TaTiSiC3 (space group #156); PBEsol; energy of formation: -0.02 eV/atom
Sr2AlS3 (space group #2); r2SCAN; volume: 27.6 Å³/atom
Y4AgAl3 (space group #123); r2SCAN; volume: 23.6 Å³/atom
MgPd5As (space group #123), (100) slab, top layer Pd3As, then MgPd2 and, on the other side, top layer MgPd2, then Pd3As; r2SCAN; mean surface energy: 1.50 J/m²; mean tensile surface stress averaged over directions: 1.4 N/m